Calculated properties

V3GaC (Pm-3m) was studied in MS-B86bl (remark: doubtful), where its unit cell volume equals 63.14 Å³ and its number of atoms in the cell equals 5.
A15 Ta3Pt was studied in MACE-MPA-0 (machine-learned potential), where its cell volume V equals 136.7 Å³, its number of atoms in the cell equals 8 and its volume per atom equals 17.08 Å³.
Within PBEsol, Ba1 Ni2 P2 (I4/mmm) is found to have a unit cell volume (10 atoms) of 176.5 Å³.
Within PBEsol, Co1 Mo1 Rh2 (Cmcm) is found to have a unit cell volume (16 atoms) of 207.3 Å³ and a volume per atom of 12.96 Å³.